## Al3Li with 3.2% Be substituted for Al
VASP (PBEsol), unrelaxed results
γ_APB (glide plane): 130 mJ/m²
γ_APB (cross-slip plane): 135 mJ/m²
solute-induced lattice strain Δa/a: -0.496 %

## Al3Sc with 3% Re substituted for Sc
VASP (PBEsol), unrelaxed results
γ_APB (glide plane): 569 mJ/m²
γ_APB (cross-slip plane): 406 mJ/m²
solute-induced lattice strain Δa/a: -0.770 %